r2SCAN meta-GGA gives monoclinic wolframite-type copper tungstate (temperature: 300 K) a frequency below which heat is carried (50%) of 67 cm-1 and a frequency below which heat is carried (90%) of 285 cm-1. HSE06 hybrid DFT predicts that Th4N2Bi2SO (space group C222, #21) has a volume of 23.3 Å³ per atom. r2SCAN meta-GGA predicts that In3MgSr (space group I-4m2, #119) has a rms displacement at 298 K (Sr, c) of 0.140 Å, a rms displacement at 298 K (Sr, perpendicular to c) of 0.116 Å, a rms displacement at 298 K (Mg, c) of 0.122 Å, a rms displacement at 298 K (Mg, perpendicular to c) of 0.128 Å, a rms displacement at 298 K (In, c) of 0.104 Å and a rms displacement at 298 K (In, perpendicular to c) of 0.121 Å. r2SCAN meta-GGA predicts that Rh3AlLi4O8 (space group R-3m, #166) has a field gradient Vzz (Al) of 0.65 ×10²¹ V/m², a field gradient's asymmetry (Al) of 0.00, a quadrupole coupling size (Al) of 2.32 MHz, a highest NQR line (Al) of 0.696 MHz, a field gradient Vzz (Rh) of -2.17 ×10²¹ V/m² and a field gradient's asymmetry (Rh) of 0.85. PET-OMat-S (machine-learned potential) predicts that CdLiCsTe2 (space group I-4m2, #119) has a formation energy of -0.92 eV per atom. r2SCAN+rVV10 and r2SCAN predicts that ordered Cd0.2Zn0.8Te (space group P3m1, #156) has a largest longitudinal e of 0.07 C/m², a largest longitudinal d of 1.5 pC/N, a largest shear d of 2.9 pC/N, a size of hydrostatic d of 0.8 pC/N, a largest longitudinal g of 17.4 mV m/N and a largest thickness coupling k2 of 0.1 %. r2SCAN meta-GGA predicts that T′-neodymium cuprate (space group I4/mmm, #139) (temperature: 300 K) has a lattice thermal conductivity within one 100 nm grain (a) of 6.4 W/(m K), a lattice thermal conductivity within one 100 nm grain (b) of 6.4 W/(m K) and a lattice thermal conductivity within one 100 nm grain (c) of 3.2 W/(m K). r2SCAN meta-GGA gives In3IrNi2Mg3 (space group P-62m, #189) a nearest neighbours (Mg–Ir) of 2.63 Å, a nearest neighbours (Mg–Ni) of 2.73 Å and a nearest neighbours (Ni–In) of 2.82 Å. r2SCAN meta-GGA predicts that Mg3La3Pt2Pd (space group P-62m) (-1% biaxial strain in the (0001) plane) has a density of states within about 0.2 eV of the Fermi level of 0.722 states/eV per atom, an energy relative to the unstrained cell of 1.109 meV/atom and a mean in-plane stress, positive in tension of -0.783 GPa. r2SCAN meta-GGA gives TiTa5Mn4 (space group P4/mmm) a resistivity times mean free path along worst axis of 29.8 ×10⁻¹⁶ Ω m². DFT (PBEsol) gives Cu3Zr5 (space group P4/mmm, #123) (+1.5% biaxial strain in (001), no Poisson relaxation) a density of states within about 0.2 eV of the Fermi level of 0.843 states/eV per atom, an energy relative to the unstrained cell of 6.180 meV/atom and a mean in-plane stress, positive in tension of 3.638 GPa. r2SCAN meta-GGA predicts that MnSrO2 (space group Pna21, #33) has a formation energy of -2.38 eV per atom.